WC predicts that Cu3RhCo2Al6 [Cmmm] (remark: doubtful) has a magnetic moment of 0.00 μB/formula unit.
DFT-HSE06 gives Cs2MnF2I4 [I4/mmm] (remark: another spin order may be lower) a magnetic moment of 3.00 μB/formula unit.
DFT-HSE06 gives SrSnN2 [R-3m] a net magnetic moment of 0.00 μB per formula unit.
DFT-r2SCAN gives LiHgCdF6 [P312] a magnetic moment of 1.00 μB per formula unit.
DFT-r2SCAN predicts that Rb2TiNF3 [Imm2] has a total magnetic moment per formula unit of 0.00 μB.
r²SCAN+rVV10 gives KAgBr3 [C2/m] a magnetic moment per formula unit of 0.00 μB.
HSE06+D3 gives PCl5 [P4/n] a magnetic moment of 0.00 μB per formula unit.
DFT-PBE predicts that LiMgIr2 [Fm-3m] has a total magnetic moment of 0.00 μB per formula unit.
DFT-HSE06 gives Zn2In3VO9 [Cm] a net magnetic moment of 0.00 μB per formula unit.
DFT-r2SCAN gives Zr2Ga [I4/mcm] a total magnetic moment per formula unit of 0.00 μB.
r²SCAN+rVV10 predicts that V5Te4 [C2/m] (remark: the magnetic order is undecided) has a net moment of 0.00 μB/formula unit.
DFT-r2SCAN predicts that Hf2GeSiO8 [I-4] has a net magnetic moment of 0.00 μB per formula unit.
PBE0 predicts that ThB2O5 [P321] has a total spin moment of 0.00 μB per formula unit.
DFT-r2SCAN predicts that SiS2 [Pna21] has a magnetic moment of 0.00 μB per formula unit.
DFT-r2SCAN predicts that Sc2Zr7N10 [Cmcm] has a total spin moment of 0.00 μB per formula unit.
DFT-HSE06 predicts that Bi16Ge2Si10O49 [P1] has a magnetic moment of 0.00 μB/formula unit.
DFT-PBEsol predicts that EuNi2Ga [P63/mmc] (remark: another spin order may be lower) has a total spin moment per formula unit of 6.90 μB.
r²SCAN+rVV10 gives CoB2O4F2 [Cm] a magnetic moment of 0.00 μB per formula unit.
r²SCANh gives PbZn16Sn7O32 [C2/m] a net magnetic moment of 0.00 μB/formula unit.
r²SCAN+D4 gives BiCu2SbS4 [Cm] a magnetic moment per formula unit of 0.00 μB.
r²SCAN+SOC predicts that WCrSi4C6 [P3m1] (remark: another spin order may be lower) has a net magnetic moment of 2.02 μB/formula unit.
r²SCAN+rVV10 predicts that GdBiTe [I4/mmm] has a total magnetic moment of 0.00 μB/formula unit.
DFT-r2SCAN gives Ca2CuF6 [P42/mnm] a total spin moment per formula unit of 1.00 μB.
PBE+D3 gives Eu3Sb4S9 [Pnma] a total spin moment of 20.61 μB/formula unit.